Computed values

With DFT-r2SCAN, we obtain for YRh4Ge6 (space group I-42m) a total e–ph coupling constant of 0.55, a partial λ of the lowest three phonon branches relative to λ_tot of 39 %, a superconducting transition temperature of 1.2 K, a T_c (anisotropic) of 1.7 K, a critical temperature T_c estimated with McMillan's equation of 1.5 K and a T_c^AD of 1.5 K.
With r2SCAN+rVV10, we obtain for CsAgPb2Cl7 (space group I-4m2) a formation enthalpy of -1.33 eV per atom.
Calculations on CuMnSbS4 (space group Imma) with DFT-r2SCAN yield an elastic constant C44 of 42.2 GPa, an elastic constant C55 of 41.9 GPa and an elastic constant C66 of 17.2 GPa.
Calculations on Mg-site Li in BaSrMgSi2O7 (space group P21) (Δμ at the growth limit of lowest defect ΔH_f) with r2SCAN with HSE06 band edges (remark: further charges may be stable) yield a defect formation energy E^f for a mid-gap Fermi level of 0.30 eV.